r2SCAN+rVV10 run on La4AsTeSe2 in P2/m finished: unit cell volume (8 atoms) = 238.8 Å³
DFT (PBEsol) run on Ba2Cu2PSb in P-6m2, no. 187 finished: unit cell volume = 153.2 Å³, number of formula units Z = 1, volume per atom = 25.54 Å³
GFN1-xTB (tight binding) run on ordered In0.2Ga0.8As in Cm, no. 8 finished: unit cell volume (20 atoms) = 484.0 Å³
DFT (PBE) run on Cs2PdTeO5 in Pm, no. 6 finished: unit cell volume = 223.5 Å³, number of formula units Z = 1, volume per atom = 24.83 Å³
r2SCAN+rVV10 run on Na2O2·8H2O in C2/c finished: unit cell volume = 877.0 Å³, number of formula units Z = 4, volume per atom = 7.830 Å³
CHGNet 0.3.0 (machine-learned potential) run on FePdAgIn in F-43m finished: unit cell volume (16 atoms) = 268.1 Å³
HSE06 hybrid DFT run on Na3Sr2CaAsSb2 in Amm2, no. 38 finished: unit cell volume = 529.9 Å³, number of atoms in the cell = 18, volume per atom = 29.44 Å³
r2SCAN meta-GGA run on RbLiWO4 in Pc, no. 7 finished: unit cell volume (Z = 2) = 266.0 Å³, volume per atom = 19.00 Å³
PET-MAD-S 1.6 (machine-learned potential) run on TaNbIr10 in C2/m finished: unit cell volume (24 atoms) = 353.2 Å³
DFT (PBEsol) run on ordered Sn0.125Ge0.75Si0.125 in P3m1, no. 156 finished: unit cell volume = 190.7 Å³, number of atoms in the cell = 8
optB88-vdW run on MoCu4Al in Cmmm, no. 65 finished: unit cell volume (Z = 2) = 157.4 Å³
Stillinger-Weber (force field) run on Cd4SeTe3 in Pmm2, no. 25 finished: unit cell volume = 258.5 Å³, number of formula units Z = 1, volume per atom = 32.31 Å³
r2SCAN meta-GGA run on Sn2Pt2S7Te in Cm finished: unit cell volume = 558.8 Å³, number of atoms in the cell = 24
r2SCAN meta-GGA run on Cs3WO3N in P2_12_12_1, no. 19 finished: unit cell volume (32 atoms) = 795.8 Å³
DFT (PBEsol) run on HfSi2O6 in C222 finished: unit cell volume = 304.4 Å³, number of atoms in the cell = 18
DFT (PBE) run on Sc4Ti2GeSi3 in Amm2, no. 38 finished: unit cell volume = 366.4 Å³, number of formula units Z = 2, volume per atom = 18.32 Å³
r2SCAN+rVV10 run on K3Au4Te8 in P4/m, no. 83 finished: unit cell volume (15 atoms) = 498.4 Å³
r2SCAN meta-GGA run on Sn(SeO3)2 in Pa-3 finished: unit cell volume = 557.3 Å³, number of atoms in the cell = 36
SevenNet-0 (machine-learned potential) run on RbHgGaF6 in P312, no. 149 finished: unit cell volume = 171.6 Å³, number of formula units Z = 1, volume per atom = 19.06 Å³
DFT (PBE) run on magnesium silicide in I4/mmm, no. 139 finished: unit cell volume (6 atoms) = 116.1 Å³
DFT (PBE) run on HfZrNbN3 in P3m1 finished: unit cell volume = 69.34 Å³, number of atoms in the cell = 6
SevenNet-l3i5 (machine-learned potential) run on CaZrNb2O8 in I-4m2, no. 119 finished: unit cell volume = 344.8 Å³, number of atoms in the cell = 24
rMS-RPBEl run on BaRa2Al3Si3H3 in R3, no. 146 finished: unit cell volume (hexagonal axes, 36 atoms) = 802.5 Å³, volume per atom = 22.29 Å³
HSE06 hybrid DFT run on Sr7Pd8AuF48 in P-1, no. 2 finished: unit cell volume (64 atoms) = 1054 Å³